First-principles data

r2SCAN gives Ta5Sn2Si (I4/mcm) a conventional cell volume (32 atoms) of 570.9 Å³.
r2SCAN predicts that LiAuF4 (P4/mcc) has a volume of the unit cell of 188.5 Å³, a number of formula units Z of 2 and a volume per atom of 15.71 Å³.
r2SCAN+rVV10 gives NaHgAs (P63/mmc) a unit cell volume (6 atoms) of 144.8 Å³.
r2SCAN predicts that MgBe2Se3 (Cc) has a unit cell volume of 478.1 Å³ and a number of atoms in the cell of 24.
r2SCAN predicts that KNa3Cd4F12 (Im-3) has a unit cell volume of 590.8 Å³ and a number of formula units Z of 2.
PBE+U gives perovskite RbMnF3 (Pm-3m) a cell volume V (Z = 1) of 80.62 Å³ and a volume per atom of 16.12 Å³.
r2SCAN gives KNaCa3Sn2 (R3m) a cell volume V (hexagonal axes, 21 atoms) of 694.3 Å³.
HSE06 predicts that Sc5NbRu8In2 (P2/m) has a volume of the conventional unit cell of 257.3 Å³ and a number of atoms in the cell of 16.
HSE06 predicts that CoPt2Cu (C2/m) has a cell volume of 111.3 Å³ and a number of atoms in the cell of 8.
r2SCAN+D3(BJ) predicts that Ca2AuO2Cl (R-3m) has a cell volume V (hexagonal axes) of 334.3 Å³ and a number of atoms in the cell of 18.
r2SCAN predicts that Li5B2H2 (P-6m2) has a unit cell volume of 104.1 Å³ and a number of formula units Z of 1.
r2SCAN+rVV10 predicts that CdAlBr4 (P-1) has a volume of the unit cell (12 atoms) of 370.9 Å³ and a volume per atom of 30.91 Å³.
r2SCAN+U predicts that NiGe(BO3)2 (R-3) has a conventional cell volume (hexagonal axes, 30 atoms) of 257.4 Å³ and a volume per atom of 8.580 Å³.
r2SCAN+U+rVV10 gives V3O5F (Pm) a cell volume V of 182.3 Å³ and a number of atoms in the cell of 18.
PBEsol gives Ga3Al2N4Sb (Cm) a volume of the conventional unit cell (Z = 2) of 265.1 Å³.
r2SCAN gives WMoAgAl5 (P4/mmm) a volume of the unit cell (Z = 1) of 122.5 Å³ and a volume per atom of 15.31 Å³.
PBEsol predicts that RuPt (P4/mmm) has a unit cell volume (Z = 1) of 28.19 Å³.
PBE predicts that LiPd2Sb (Fm-3m) has a unit-cell volume (Z = 4) of 258.6 Å³.
r2SCAN gives CSi3 (R-3) (remark: doubtful: the cells may differ in a second way, such as a distortion that only some of them made, so their differences needn't come from the stated change) a volume of the conventional unit cell (hexagonal axes, Z = 6) of 323.3 Å³ and a volume per atom of 13.47 Å³.
r2SCAN gives YPt2Si (Cmcm) a volume of the conventional unit cell (16 atoms) of 277.1 Å³.
PBEsol predicts that Ag3CuY4Te8 (P-4) has a cell volume (Z = 1) of 553.8 Å³.
PBE+U gives Na4SbCoO5 (Cmcm) a unit-cell volume of 620.0 Å³, a number of atoms in the cell of 44 and a volume per atom of 14.09 Å³.
PBE gives LuRh3CdIn (P3m1) a unit cell volume (6 atoms) of 104.5 Å³.
r2SCAN gives ordered Cu2Zn0.5Cd0.5AlTe4 (Amm2) a unit cell volume (32 atoms) of 889.7 Å³.